Simulation summary

According to DFT-LDA, Y₃Sc₃AsSe₅ [No. 8] has a computed energy band gap of 0.00 eV.

At the r2SCANh level, LiNb8O10 [I41/amd] shows a D_calc of 6.47 g/cm^3 and a decomposition energy (negative if stable) of 96 meV per atom.

At the r2SCAN meta-GGA level, Cs₂Al₂O(PO₄)₂ [No. 2] shows a D_calc of 3.48 g/cm^3, a decomposition energy (negative if stable) of -41 meV per atom and an atomisation energy per atom of 5.52 eV atom⁻¹. In experiments on Cs2Al2O(PO4)2 (triclinic), the density is 3.502 g/cm³ (single crystal, calculated from X-ray cell).

According to r2SCAN meta-GGA, a neutral Se vacancy in Zn2SiSe4 [I-42m] (Se-rich) has a formation enthalpy of 2.82 eV.

At the HSE06 hybrid DFT level, olivine LiFePO₄ shows a magnitude of the largest Fe magnetic moment within atomic spheres of 3.50 μB. When LiFePO4 (Pnma) is measured, the ordered moment is 3.8 μB (olivine, for Fe, neutron diffraction).

At the r2SCAN meta-GGA level, Ca2LaZn6 [P6/mmm] shows a shear modulus μ of 21.4 GPa, an elastic modulus (E) of 56.0 GPa, a Poisson's ratio of 0.31, a D_calc of 5.09 g/cm^3, a K of 45.7 GPa and an A^U of 0.76.

According to r2SCAN meta-GGA, BaAcAg4 [P6/mmm] has a N(E_F) including spin-orbit coupling of 0.62 per eV per atom.

According to r2SCAN+rVV10, Ba₃AsP₂ [No. 189] has a volume per atom of 34.0 Å3/atom.

According to r2SCAN+rVV10, P [No. 53] has an average P Bader charge of 0.00 e.

At the r2SCAN meta-GGA level, Ga₅Al [No. 11] shows an avg. Bader vol. (Ga) of 18.8 Å^3 and an avg. Bader vol. (Al) of 13.6 Å^3.

According to r2SCAN+rVV10, Y₄BiTeSe₂ [No. 10] has an electric field gradient V_zz at Bi of -1.91 ×10²¹ V/m², a η_Q(Bi) of 0.90, a magnitude of the Bi quadrupole coupling constant of 19.5 MHz, a highest zero-field quadrupole resonance frequency of the Bi nuclei of 3.03 MHz, an electric field gradient V_zz at Te of 5.58 ×10²¹ V/m² and a η_Q(Te) of 0.31.

At the HSE06 with spin–orbit coupling level, electrons in BaYAuSe3 [Cmcm] shows a (S²σ/τ)_max at T = 300 K of 5.5 ×10¹⁰ W/(m K² s), a (S²σ/τ)_max at T = 600 K of 16 ×10¹⁰ W/(m K² s) and a (S²σ/τ)_max at T = 900 K of 29 ×10¹⁰ W/(m K² s).

At the r2SCAN+rVV10 level, C₁₁H₁₃N₃O₉Zn [No. 2] shows a nearest-neighbour bond length d(H–O) of 0.98 Å, a nearest-neighbour bond length d(N–H) of 1.03 Å, a nearest-neighbour bond length d(H–C) of 1.08 Å, a nearest-neighbour bond length d(C–O) of 1.23 Å, a nearest-neighbour bond length d(N–C) of 1.31 Å and a nearest-neighbour spacing d(C–C) of 1.39 Å.

According to r2SCAN meta-GGA, Heusler Ru₂NbGa [No. 225] has a Pugh's ductility index (B/G) of 2.03, a longitudinal sound velocity of 6.34 km s⁻¹, a shear sound velocity of 3.45 km s⁻¹, an average sound velocity of 3.85 km s⁻¹, a Θ_D of 469 K and a theoretical minimum κ_L of 1.2 W/(m K).

According to HSE06 hybrid DFT, a Bi-on-Cd substitution in CdHg₂Zn₂S₅ [No. 160] (site fraction 1/4) (remark: doubtful) has a ΔE_sub of 2.80 eV.

At the Boltzmann equation in the hybrid HSE06 level, SrCrF₄ [No. 140] shows a relative weight of the Wigner coherence term in κ_lat at 300 K (BTE with the HSE06 hybrid functional) of 9.03 % and an average phonon linewidth-to-frequency ratio at 300 K from the Boltzmann transport equation with HSE06 of 3.35 %.

At the r2SCAN meta-GGA level, Ca₃La₂Ir₃O₁₄ [No. 12] shows an elastic modulus c11 of 263 GPa, an elastic modulus c12 of 109 GPa, an elastic modulus c13 of 95.9 GPa, an elastic modulus c22 of 296 GPa, an elastic modulus c23 of 95.9 GPa and an elastic modulus c33 of 219 GPa.

According to r2SCAN+U, CeInSn₂Br₈ [No. 10] has a formation energy per atom of -1.24 eV atom⁻¹.

At the r2SCAN meta-GGA level, the (001) surface of Sc6InS3 [P21/m] (ending in half a plane of Sc over half a plane of S, half a plane of Sc, half a plane of Sc, half a plane of S, half a plane of Sc and In) shows an isotropic part of the surface stress tensor (positive for tension) of 0.6 N/m.

According to r2SCAN+rVV10, Rb₆Si₂OS₆ [No. 14] has a formation energy per atom of -1.56 eV atom⁻¹.

At the HSE06 hybrid DFT level, SnGe₃C₂ [No. 8] shows a minimum optical phonon frequency ω_min at the Γ point (imaginary modes negative) of 72.00 1/cm.

According to r2SCAN meta-GGA, Pb₃(IO₃)₂Cl₄ [No. 15] has an elastic modulus c46 of -1.1 GPa.

According to r2SCAN meta-GGA, Ti₃V₃Pt₂ [No. 155] has a maximum ρλ over the transport axes of 23.5 ×10⁻¹⁶ Ω m².

At the r2SCAN+rVV10 level, Ca₂In₂S₅ [No. 164] shows a m_n* parallel to the (001) plane of 0.21 m0 and a m_e*[001] of 0.41 m0.